{"formula": "Ca7Bi3O2", "sg": "Cmmm, orthorhombic", "xc": "r2SCAN+rVV10", "DOS at the Fermi level (SOC included) [per eV per atom]": 0.32}
{"formula": "Cr2PtN", "sg": "Pmmn, orthorhombic", "xc": "r2SCAN", "DOS at the Fermi level (SOC included) [per eV per atom]": 0.38, "atomisation energy per atom including spin-orbit effects [eV per atom]": 4.72}
{"formula": "ScTaCo2", "sg": "P4/mmm, tetragonal", "xc": "r2SCAN", "DOS at the Fermi level (SOC included) [per eV per atom]": 0.52, "atomisation energy per atom including spin-orbit effects [eV per atom]": 5.48}
{"formula": "Ta6RhPt", "sg": "Pm-3, cubic", "xc": "r2SCAN", "DOS at the Fermi level (SOC included) [per eV per atom]": 0.77, "atomisation energy per atom including spin-orbit effects [eV per atom]": 7.36}
{"formula": "Ba2MgIr2Ga", "sg": "Ibam, orthorhombic", "xc": "r2SCAN", "DOS at the Fermi level (SOC included) [per eV per atom]": 0.41}
{"formula": "Sc2IrAuC", "sg": "P4/mmm, tetragonal", "xc": "r2SCAN", "DOS at the Fermi level (SOC included) [per eV per atom]": 0.26}
{"formula": "TaRhZn", "sg": "P63/mmc, hexagonal", "xc": "r2SCAN", "DOS at the Fermi level (SOC included) [per eV per atom]": 0.62, "atomisation energy per atom including spin-orbit effects [eV per atom]": 5.14}
{"formula": "Hf8RhCu3", "sg": "P4/mmm, tetragonal", "xc": "r2SCAN", "DOS at the Fermi level (SOC included) [per eV per atom]": 0.46, "atomisation energy per atom including spin-orbit effects [eV per atom]": 5.70}